r²SCAN run on trigonal PtAgC (space group #156) finished: magnetization M = 0.00 μB/atom
optB88-vdW+SOC run on orthorhombic Cr2FeAl (space group #47), -1.2% biaxial strain in the (001) plane (remark: doubtful: the run may have ended in a false, metastable or unconverged electronic or spin state) finished: magnetization M = 0.09 μB/atom